Computed values

Calculations on NaLi₂CrO₄ (space group I4̄2m, no. 121) (at 2.5 GPa) with r²SCAN yield a dilatation ΔV/V of -5.055 %.
Calculations on La2AlP3 (space group C2/c) with r²SCAN yield a C44 of 48.5 GPa, a C55 of 38.4 GPa, a C66 of 26.1 GPa, a C15 of -5.1 GPa, a C25 of -1.8 GPa and a C35 of -1.6 GPa.
Calculations on C₁₁H₁₃BrO (space group P2₁, no. 4) with r2SCAN+rVV10 yield a shortest H–O bond length of 0.98 Å, a shortest C–H bond length of 1.08 Å, a C–C nearest-neighbor distance of 1.33 Å and a shortest C–Br bond length of 1.91 Å.
With r2SCAN+D3(BJ), we obtain for ordered NbSe₁.₅Te₀.₅ (space group P6̄m2, no. 187) (remark: without LO-TO splitting) an ω_max(Γ) of 291 1/cm.